DFT results

Calculations on LaSc2Br3At6 (Cm) with rVV10 yield a unit-cell volume of 941.7 Å³, a number of formula units Z of 2 and a volume per atom of 39.24 Å³.